{"formula": "neodymium disilicate", "sg": "P2_1/c", "xc": "r²SCAN", "Pugh's ductility index (B/G)": 2.16, "speed of sound (longitudinal) [km s⁻¹]": 5.69, "shear sound velocity [km s⁻¹]": 3.05, "average sound velocity [km s⁻¹]": 3.40, "θ_D [K]": 437, "minimum lattice contribution to the thermal conductivity [W m-1 K-1]": 1.2}
{"formula": "MgHf3In4", "sg": "Pmna", "xc": "r²SCAN", "interband ε_2 at 3 eV": 18, "interband ε_2 at 5 eV": 8.8}
{"formula": "CuP3O8", "sg": "C2/m", "xc": "r²SCAN", "calculated minimum direct energy gap [eV]": 2.81}
{"formula": "Sc3MoAl8", "sg": "R3m", "xc": "r²SCAN", "interband ε_2 at 3 eV": 18, "interband ε_2 at 5 eV": 11}